{"compound": "GeMoSi₅W₂", "space_group": "Cm", "method": "PET-OMAD-S (machine-learned potential)", "unit cell volume (Z = 2) [Å³]": 244.8}
{"compound": "LiPSr", "space_group": "P6̄2m", "method": "DFT-LDA", "volume of the conventional unit cell [Å³]": 190.0, "number of atoms in the cell": 9, "volume per atom [Å³]": 21.11}
{"compound": "GeKO₅Ta", "space_group": "Pna2₁", "method": "r2SCAN meta-GGA", "unit cell volume [Å³]": 990.7, "number of atoms in the cell": 64}
{"compound": "Zn2BeO3", "space_group": "Cmc21", "method": "r²SCAN+rVV10", "unit cell volume (Z = 4) [Å³]": 234.2}
{"compound": "Ag₂HgS₂Se₂Sn", "space_group": "P1", "method": "r2SCAN meta-GGA", "cell volume (Z = 3) [Å³]": 632.7}
{"compound": "Os6GaB3", "space_group": "P63/mmc", "method": "r2SCAN meta-GGA", "unit-cell volume (Z = 2) [Å³]": 237.0, "volume per atom [Å³]": 11.85}
{"compound": "LiB6C", "space_group": "Amm2", "method": "r2SCAN meta-GGA", "cell volume V [Å³]": 237.8, "number of formula units Z": 4, "volume per atom [Å³]": 7.430}
{"compound": "Ga₂Ni₂Sn", "space_group": "P3̄m1", "method": "HSE03", "volume of the conventional unit cell [Å³]": 76.23, "number of atoms in the cell": 5}
{"compound": "AlPtZn₂", "space_group": "P6₃/mmc", "method": "DFT (PBEsol)", "unit cell volume (8 atoms) [Å³]": 122.2, "volume per atom [Å³]": 15.28}
{"compound": "CsF₆Hg", "space_group": "C2/m", "method": "r2SCAN meta-GGA", "unit-cell volume (16 atoms) [Å³]": 318.2, "volume per atom [Å³]": 19.89}
{"compound": "Ag₃BaCd₂", "space_group": "P6/mmm", "method": "r2SCAN meta-GGA", "unit-cell volume [Å³]": 144.7, "number of atoms in the cell": 6}
{"compound": "SrNi2F6", "space_group": "C2/m", "method": "DFT (PBEsol)", "conventional cell volume [Å³]": 246.5, "number of formula units Z": 2, "volume per atom [Å³]": 13.69}
{"compound": "Be₂Cl₃F", "space_group": "I4₁/acd", "method": "DFT (PBEsol)", "cell volume [Å³]": 2174, "number of formula units Z": 16, "volume per atom [Å³]": 22.65}
{"compound": "NdRh2Pt3", "space_group": "Cmmm", "method": "r2SCAN meta-GGA", "conventional cell volume (12 atoms) [Å³]": 213.7}
{"compound": "Cs₂ISn", "space_group": "I4̄", "method": "r²SCAN+rVV10", "volume of the unit cell (Z = 8) [Å³]": 1675}
{"compound": "nitrogen trichloride (NCl₃)", "space_group": "Cmc2₁", "method": "HSE06+D3", "cell volume (Z = 4) [Å³]": 397.6}